Computed values

Compound	Symmetry	Functional	Result	measured
β-Si3N4	P63/m	HSE06 hybrid DFT	calculated smallest direct gap 6.01 eV	Si3N4 (c (cubic), Fd-3m): band gap = 4.8 eV
K4Ge(P2S6)2	C2/c	HSE06 hybrid DFT	calculated smallest direct gap 3.21 eV	-
NbI3Br	P-1	HSE06 hybrid DFT	calculated smallest direct gap 1.44 eV	-
RbLaS2	No. 166	HSEsol	calculated smallest direct gap 3.63 eV; ρ_calc 4.01 g/cc; formation energy with respect to competing phases -135 meV atom⁻¹	-